Crystal	Symmetry	Functional	Result
BaAuZn2	R3m	HISS	cell volume V (hexagonal axes) 312.5 Å³; number of atoms in the cell 12
Sr(H2PO2)2 (strontium phosphinate)	C2/c	r2SCAN+rVV10	unit-cell volume 528.9 Å³; number of formula units Z 4
CuCr2Se4	Fd-3m	r2SCAN+rVV10	unit-cell volume (56 atoms) 1102 Å³; volume per atom 19.67 Å³
SrAg3Si2	P6/mmm	r2SCAN meta-GGA	cell volume 120.6 Å³; number of formula units Z 1
NaCa6GdF16	Cm	r2SCAN meta-GGA	volume of the conventional unit cell (48 atoms) 599.0 Å³; volume per atom 12.48 Å³
chalcopyrite-ordered InGaAs2	-	DFT (PBEsol)	unit cell volume 404.3 Å³; number of formula units Z 4; volume per atom 25.27 Å³
PbFCl-type samarium oxide chloride	-	r2SCAN meta-GGA	volume of the unit cell 107.1 Å³; number of atoms in the cell 6
CsTi2BrCl4	Cmmm	r2SCAN+U+rVV10	unit cell volume 445.0 Å³; number of formula units Z 2